Q: What does r²SCAN give for LaGaGe2 [P4/mmm]?
A: The electric field gradient Vzz at La is -0.55 ×10²¹ V/m², the asymmetry parameter η of the La EFG tensor is 0.00, the La quadrupolar coupling magnitude is 2.74 MHz, the highest La NQR frequency is 0.588 MHz, the electric field gradient Vzz at Ga is 5.32 ×10²¹ V/m² and the asymmetry parameter η of the Ga EFG tensor is 0.00.

Q: What does r²SCAN give for La8CoRuRh2 [P2/m]?
A: The electric field gradient Vzz at Co is 2.34 ×10²¹ V/m², the asymmetry parameter η of the Co EFG tensor is 0.75, the Co quadrupolar coupling magnitude is 23.8 MHz, the highest Co NQR frequency is 4.79 MHz, the electric field gradient Vzz at Ru is 4.03 ×10²¹ V/m² and the asymmetry parameter η of the Ru EFG tensor is 0.32.

Task: estimate the r²SCAN result for Sc₂Rh₂Ga₃Al [Cm, No. 8].
Answer: electric field gradient Vzz at Al 1.95 ×10²¹ V/m², asymmetry parameter η of the Al EFG tensor 0.21, Al quadrupolar coupling magnitude 6.91 MHz and highest Al NQR frequency 2.05 MHz

Task: estimate the r²SCAN result for CaNiSiN [P4/nmm, No. 129].
Answer: electric field gradient Vzz at Ca 1.62 ×10²¹ V/m², asymmetry parameter η of the Ca EFG tensor 0.00, Ca quadrupolar coupling magnitude 1.60 MHz, highest Ca NQR frequency 0.343 MHz, electric field gradient Vzz at Ni -1.09 ×10²¹ V/m² and asymmetry parameter η of the Ni EFG tensor 0.00

Q: What does r²SCAN+rVV10 give for LaAlSe3 [C2/m]?
A: The electric field gradient Vzz at La is 7.46 ×10²¹ V/m², the asymmetry parameter η of the La EFG tensor is 0.48, the La quadrupolar coupling magnitude is 37.1 MHz, the highest La NQR frequency is 7.77 MHz, the electric field gradient Vzz at Al is 1.82 ×10²¹ V/m² and the asymmetry parameter η of the Al EFG tensor is 0.85.

Task: estimate the r²SCAN result for Mg7Bi [P-6m2].
Answer: electric field gradient Vzz at Bi 14.4 ×10²¹ V/m², asymmetry parameter η of the Bi EFG tensor 0.00, Bi quadrupolar coupling magnitude 147 MHz and highest Bi NQR frequency 24.5 MHz

Task: estimate the r²SCAN result for BaCrRuP₂ [I4̄m2, No. 119].
Answer: electric field gradient Vzz at Ba -9.86 ×10²¹ V/m², asymmetry parameter η of the Ba EFG tensor 0.00, Ba quadrupolar coupling magnitude 56.3 MHz, highest Ba NQR frequency 28.1 MHz, electric field gradient Vzz at Cr 3.58 ×10²¹ V/m² and asymmetry parameter η of the Cr EFG tensor 0.00

Task: estimate the r²SCAN result for TaRu₃P₂ [Pmc2₁, No. 26].
Answer: electric field gradient Vzz at Ta -15.6 ×10²¹ V/m², asymmetry parameter η of the Ta EFG tensor 0.28, Ta quadrupolar coupling magnitude 1196 MHz and highest Ta NQR frequency 254 MHz

Q: What does r²SCAN+rVV10 give for Sr3Sb2O [Cmcm]?
A: The electric field gradient Vzz at O is -1.02 ×10²¹ V/m², the asymmetry parameter η of the O EFG tensor is 0.95, the O quadrupolar coupling magnitude is 0.630 MHz and the highest O NQR frequency is 0.168 MHz.

Task: estimate the r²SCAN+U result for Ag2NiMnO4 [P2/m].
Answer: electric field gradient Vzz at Ni 4.10 ×10²¹ V/m², asymmetry parameter η of the Ni EFG tensor 0.12, Ni quadrupolar coupling magnitude 16.0 MHz, highest Ni NQR frequency 8.04 MHz, electric field gradient Vzz at Mn -4.89 ×10²¹ V/m² and asymmetry parameter η of the Mn EFG tensor 0.71

Q: What does r²SCAN+rVV10 give for C₇H₁₂Cl₃NO₄ [P1̄, No. 2]?
A: The electric field gradient Vzz at N is 2.69 ×10²¹ V/m², the asymmetry parameter η of the N EFG tensor is 0.25, the N quadrupolar coupling magnitude is 1.33 MHz and the highest N NQR frequency is 1.08 MHz.

Q: What does r²SCAN+rVV10 give for K2Au2ThSe4 [C2/m]?
A: The electric field gradient Vzz at K is -0.47 ×10²¹ V/m², the asymmetry parameter η of the K EFG tensor is 0.35, the K quadrupolar coupling magnitude is 0.686 MHz, the highest K NQR frequency is 0.350 MHz, the electric field gradient Vzz at Th is 15.8 ×10²¹ V/m² and the asymmetry parameter η of the Th EFG tensor is 0.69.

Task: estimate the r²SCAN+rVV10 result for MnAuInTe3 [Cmcm].
Answer: electric field gradient Vzz at Mn 3.45 ×10²¹ V/m², asymmetry parameter η of the Mn EFG tensor 0.19, Mn quadrupolar coupling magnitude 27.5 MHz, highest Mn NQR frequency 8.19 MHz, electric field gradient Vzz at In 16.4 ×10²¹ V/m² and asymmetry parameter η of the In EFG tensor 0.14

Task: estimate the r²SCAN result for K₆PtF₁₂ [R3̄, No. 148].
Answer: electric field gradient Vzz at K -1.98 ×10²¹ V/m², asymmetry parameter η of the K EFG tensor 0.69, K quadrupolar coupling magnitude 2.88 MHz and highest K NQR frequency 1.55 MHz

Task: estimate the r²SCAN result for Sr(OH)F [Pmn2₁, No. 31].
Answer: electric field gradient Vzz at F 0.25 ×10²¹ V/m² and asymmetry parameter η of the F EFG tensor 0.37

Q: What does r²SCAN give for LaAu₂Ga₃ [P6/mmm, No. 191]?
A: The electric field gradient Vzz at La is 8.54 ×10²¹ V/m², the asymmetry parameter η of the La EFG tensor is 0.00, the La quadrupolar coupling magnitude is 42.5 MHz, the highest La NQR frequency is 9.11 MHz, the electric field gradient Vzz at Ga is 3.15 ×10²¹ V/m² and the asymmetry parameter η of the Ga EFG tensor is 0.56.